Simulation summary

We ran SCAN on SrPbFeNbO6 (space group F-43m) (remark: not the ground state) and found that its unit-cell volume is 504.5 Å³, its number of formula units Z is 4 and its volume per atom is 12.61 Å³.